DFT results

Task: estimate the a learned potential, harmonic, on a structure that the potential relaxed and DFT didn't result for BiGaO3 (space group Pmc21).
Answer: upper-to-lower edge frequency ratio of the lowest phonon band gap (machine-learning potential, 1 if no gap) 1, zero-point vibrational energy (ZPVE) from a machine-learning interatomic potential 60.6 meV per atom and MLIP vibrational entropy S_vib at 298 K 114.0 J/(mol K)

Task: estimate the r2SCAN result for Li5Au6Sn (space group Immm).
Answer: distance to the convex hull 5 meV per atom, cohesive energy (E_coh) 3.12 eV atom⁻¹, DOS at EF 0.20 per eV per atom, band value of the electronic specific heat coefficient 5.6 mJ/(mol K²), calculated density 11.68 g/cc and energy of formation including the spin-orbit interaction -0.475 eV atom⁻¹

Q: What does r2SCAN give for Ba2Pd6ZnP (space group R-3m)?
A: The distance to the convex hull is 57 meV per atom, the cohesive energy (E_coh) is 4.03 eV atom⁻¹, the DOS at EF is 0.74 per eV per atom, the band value of the electronic specific heat coefficient is 17.5 mJ/(mol K²) and the calculated density is 7.93 g/cc.

Q: What does r2SCAN give for EuYbCu2Sb2 (space group P-3m1)?
A: The distance to the convex hull is 0.0 meV per atom, the cohesive energy (E_coh) is 3.66 eV atom⁻¹, the DOS at EF is 0.27 per eV per atom, the band value of the electronic specific heat coefficient is 3.72 mJ/(mol K²), the calculated density is 8.20 g/cc and the energy of formation including the spin-orbit interaction is -0.804 eV atom⁻¹.

Task: estimate the PET-OMAD-S (machine-learned potential) result for zircon-type scandium orthovanadate (ScVO4).
Answer: lowest zone-centre optic mode frequency (negative when imaginary) 107.4 cm⁻¹, mean coefficient of linear thermal expansion at T = 300 K 5.708 ppm/K, mode-averaged Grüneisen parameter at T = 300 K 0.982, constant-pressure heat capacity at 300 K 111.60 J/(mol K) and S_298.15 112.20 J/(mol K)
In experiments on it, the linear thermal expansion coefficient is 4.05 10⁻⁶/K (zircon, along a, 293 to 1473 K, high-temperature XRD).

Q: What does PBEsol+DMFT give for SrRhSn (space group P4/nmm)?
A: The linear specific heat coefficient γ is 7.176 mJ/(mol K²).

Q: What does r2SCAN give for Gd2GeB2O8 (space group Pbcn)?
A: The isochoric molar heat capacity at 50 K is 31 J/(mol K), the isochoric molar heat capacity at 100 K is 79 J/(mol K), the isochoric molar heat capacity at 200 K is 156 J/(mol K), the isochoric molar heat capacity at 298 K is 208 J/(mol K), the isochoric molar heat capacity at 600 K is 281 J/(mol K) and the isochoric molar heat capacity at 1000 K is 307 J/(mol K).

Task: estimate the r2SCAN result for Pr2Tl (space group Pmmn).
Answer: distance to the convex hull 0.0 meV per atom, DOS at EF 0.59 per eV per atom, band value of the electronic specific heat coefficient 4.14 mJ/(mol K²), calculated density 8.44 g/cc, total magnetization excluding 4f moments 0.97 μB per formula unit and energy of formation including the spin-orbit interaction -0.427 eV atom⁻¹

Task: estimate the r2SCAN result for SrIrZn (space group Imma).
Answer: distance to the convex hull 76 meV per atom, cohesive energy (E_coh) 3.76 eV atom⁻¹, DOS at EF 0.56 per eV per atom, band value of the electronic specific heat coefficient 3.93 mJ/(mol K²), calculated density 9.81 g/cc and energy of formation including the spin-orbit interaction -0.288 eV atom⁻¹

Q: What does PBEsol+DMFT give for ordered YTa1.5Nb0.5Ge2 (space group C222)?
A: The linear specific heat coefficient γ is 4.305 mJ/(mol K²).

Q: What does PBEsol+DMFT give for a ScCoBN(100) slab (space group P4/nmm) (6.6 Å film)?
A: The linear specific heat coefficient γ is 4.668 mJ/(mol K²).

Task: estimate the r2SCAN result for Cu8GaAl2 (space group C2/m).
Answer: distance to the convex hull 25 meV per atom, cohesive energy (E_coh) 3.90 eV atom⁻¹, DOS at EF 0.27 per eV per atom, band value of the electronic specific heat coefficient 6.9 mJ/(mol K²) and calculated density 7.82 g/cc

Task: estimate the r2SCAN, quasi-harmonic to first order, at constant pressure, with the electrons' part, if any result for Ta5Sb4 (space group I4/m).
Answer: heat capacity at constant pressure at 300 K (r2SCAN) 220.5 J/(mol K)

Q: What does r2SCAN give for VNi3Pt (space group Cm)?
A: The distance to the convex hull is 51 meV per atom, the cohesive energy (E_coh) is 5.12 eV atom⁻¹, the DOS at EF is 1.07 per eV per atom, the band value of the electronic specific heat coefficient is 12.60 mJ/(mol K²), the calculated density is 11.78 g/cc and the energy of formation including the spin-orbit interaction is -0.255 eV atom⁻¹.

Task: estimate the PBEsol+DMFT result for 2H-niobium(IV) sulfide (NbS2).
Answer: linear specific heat coefficient γ 7.731 mJ/(mol K²)
When it is measured, the Sommerfeld coefficient is 18 mJ/(mol K²) (2H, approximate value).

Q: What does PBEsol+DMFT give for Ta2CrMn2Fe (space group C2/m)?
A: The linear specific heat coefficient γ is 59.496 mJ/(mol K²).